Task: estimate the HSE06 hybrid DFT result for KTlS₂ (I4/mcm).
Answer: unit cell volume (16 atoms) 429.0 Å³

Q: What does r2SCAN meta-GGA give for Li₂PaF₇ (C2/c)?
A: The unit cell volume (Z = 4) is 472.0 Å³.

Q: What does r2SCAN meta-GGA give for NaSnF₅ (C2/c)?
A: The cell volume V (28 atoms) is 437.6 Å³ and the volume per atom is 15.63 Å³.

Task: estimate the r2SCAN meta-GGA result for potassium yttrium tetrafluoride (P3₁).
Answer: unit cell volume (Z = 6) 581.4 Å³

Task: estimate the r2SCAN meta-GGA result for Ta₄CN₃ (P6̄m2).
Answer: cell volume (16 atoms) 173.8 Å³

Task: estimate the r2SCAN meta-GGA result for Ga₇BN₈ (Cm).
Answer: cell volume V (32 atoms) 338.9 Å³

Task: estimate the r2SCAN+rVV10 result for Cs₃ZnCl₅ (I4/mcm).
Answer: conventional cell volume (36 atoms) 1191 Å³

Task: estimate the AM05 result for InAl₂P₃ (P3m1).
Answer: cell volume 133.1 Å³ and number of atoms in the cell 6

Q: What does DFT (PBEsol) give for Mo₂Al (I4/mmm)?
A: The cell volume V is 90.99 Å³, the number of atoms in the cell is 6 and the volume per atom is 15.17 Å³.

Q: What does r2SCAN meta-GGA give for Cu₂CaGeS₂Te₂ (P1)?
A: The volume of the unit cell is 194.2 Å³ and the number of atoms in the cell is 8.

Task: estimate the DFT (PBEsol) result for NbMo₆S₈ (P1).
Answer: unit cell volume 267.8 Å³, number of atoms in the cell 15 and volume per atom 17.85 Å³

Q: What does PET-OMat-S (machine-learned potential) give for SrGeS2 (R-3m)?
A: The conventional cell volume (hexagonal axes, 12 atoms) is 290.8 Å³ and the volume per atom is 24.23 Å³.

Q: What does r2SCAN meta-GGA give for Pd₂CdGa (P4/mmm)?
A: The volume of the conventional unit cell (4 atoms) is 62.84 Å³ and the volume per atom is 15.71 Å³.

Task: estimate the DFT (PBEsol) result for A15 triniobium aluminide.
Answer: unit cell volume 135.8 Å³ and number of formula units Z 2

Q: What does r2SCAN meta-GGA give for Cs₂KAg₂F₇ (I4/mmm)?
A: The unit cell volume (Z = 2) is 445.0 Å³.

Q: What does HSE06 hybrid DFT give for CaRhSn (P4/nmm)?
A: The unit-cell volume (Z = 2) is 139.1 Å³ and the volume per atom is 23.19 Å³.

Q: What does DFT-LDA give for AuCu4 (Immm)?
A: The unit cell volume (10 atoms) is 121.2 Å³ and the volume per atom is 12.12 Å³.

Task: estimate the HSE03+SOC result for cubic BaNbO₃.
Answer: unit-cell volume 67.99 Å³ and number of formula units Z 1

Task: estimate the r2SCAN meta-GGA result for platinum diselenide (P3̄m1).
Answer: unit cell volume 69.48 Å³ and number of atoms in the cell 3

Task: estimate the DFT (PBEsol) result for Ti₂AsTe₂ (R3̄m).
Answer: unit cell volume (hexagonal axes, 15 atoms) 329.1 Å³

Q: What does DFT (PBEsol) give for Y₃Cu₂Au (P4/mmm)?
A: The cell volume is 125.4 Å³ and the number of atoms in the cell is 6.

Task: estimate the r2SCAN meta-GGA result for Cu₅O₂(AsO₄)₂ (P1̄).
Answer: unit-cell volume 196.0 Å³ and number of atoms in the cell 17

Q: What does DFT (PBEsol) give for TaIrO₄ (P2₁/c)?
A: The conventional cell volume (Z = 2) is 121.8 Å³ and the volume per atom is 10.15 Å³.

Q: What does BLYP give for YZn₅ (F4̄3m)?
A: The unit cell volume is 458.7 Å³, the number of atoms in the cell is 24 and the volume per atom is 19.11 Å³.